## Ba₂AuIn [P4/mmm]
r²SCAN results
absorption cross section per unit volume of a small sphere in water from 400 to 700 nm: 38 μm²/μm³
absorption cross section per unit volume of a small sphere in water from 700 to 1350 nm: 6.5 μm²/μm³

## Mg₃MoPd₁₂ [P4/mmm]
r²SCAN results
absorption cross section per unit volume of a small sphere in water from 400 to 700 nm: 13 μm²/μm³
absorption cross section per unit volume of a small sphere in water from 700 to 1350 nm: 3.6 μm²/μm³

## Cu₃MgFe₄O₁₂ [Im3̄]
r²SCAN+U results
absorption cross section per unit volume of a small sphere in water from 400 to 700 nm: 15 μm²/μm³
absorption cross section per unit volume of a small sphere in water from 700 to 1350 nm: 8.4 μm²/μm³

## MnAg₃Au₄ [I4/mmm]
r²SCAN results
absorption cross section per unit volume of a small sphere in water from 400 to 700 nm: 27 μm²/μm³
absorption cross section per unit volume of a small sphere in water from 700 to 1350 nm: 2.3 μm²/μm³

## ZrPtGa₂ [Cmcm]
r²SCAN results
absorption cross section per unit volume of a small sphere in water from 400 to 700 nm: 12 μm²/μm³
absorption cross section per unit volume of a small sphere in water from 700 to 1350 nm: 3.9 μm²/μm³

## Mg₂PdAu₅ [Pbam]
r²SCAN results
absorption cross section per unit volume of a small sphere in water from 400 to 700 nm: 22 μm²/μm³
absorption cross section per unit volume of a small sphere in water from 700 to 1350 nm: 3.3 μm²/μm³

## Zr₄CuAl [I422]
r²SCAN results
absorption cross section per unit volume of a small sphere in water from 400 to 700 nm: 15 μm²/μm³
absorption cross section per unit volume of a small sphere in water from 700 to 1350 nm: 3.8 μm²/μm³

## BaMgRhZn₂ [P4/mmm]
r²SCAN results
absorption cross section per unit volume of a small sphere in water from 400 to 700 nm: 17 μm²/μm³
absorption cross section per unit volume of a small sphere in water from 700 to 1350 nm: 14 μm²/μm³

## Ti₃SbN [C2/m]
r²SCAN results
absorption cross section per unit volume of a small sphere in water from 400 to 700 nm: 14 μm²/μm³
absorption cross section per unit volume of a small sphere in water from 700 to 1350 nm: 4.4 μm²/μm³

## TiIrAl [P6₃/mmc]
r²SCAN results
absorption cross section per unit volume of a small sphere in water from 400 to 700 nm: 16 μm²/μm³
absorption cross section per unit volume of a small sphere in water from 700 to 1350 nm: 4.0 μm²/μm³

## In₅Te [Cm]
r²SCAN results
absorption cross section per unit volume of a small sphere in water from 400 to 700 nm: 11 μm²/μm³
absorption cross section per unit volume of a small sphere in water from 700 to 1350 nm: 2.8 μm²/μm³

## IrPd₂Pt₃ [C2/m]
r²SCAN results
absorption cross section per unit volume of a small sphere in water from 400 to 700 nm: 9.9 μm²/μm³
absorption cross section per unit volume of a small sphere in water from 700 to 1350 nm: 1.7 μm²/μm³

## Sc₄Sb₂N [I4/mmm]
r²SCAN results
absorption cross section per unit volume of a small sphere in water from 400 to 700 nm: 15 μm²/μm³
absorption cross section per unit volume of a small sphere in water from 700 to 1350 nm: 12 μm²/μm³

## SrCaPtAu [Amm2]
r²SCAN results
absorption cross section per unit volume of a small sphere in water from 400 to 700 nm: 18 μm²/μm³
absorption cross section per unit volume of a small sphere in water from 700 to 1350 nm: 10 μm²/μm³

## Y₅SiTe₄ [I4/m]
r²SCAN+rVV10 results
absorption cross section per unit volume of a small sphere in water from 400 to 700 nm: 13 μm²/μm³
absorption cross section per unit volume of a small sphere in water from 700 to 1350 nm: 17 μm²/μm³

## Y₂Ge₂Bi [P4/mbm]
r²SCAN results
absorption cross section per unit volume of a small sphere in water from 400 to 700 nm: 15 μm²/μm³
absorption cross section per unit volume of a small sphere in water from 700 to 1350 nm: 6.3 μm²/μm³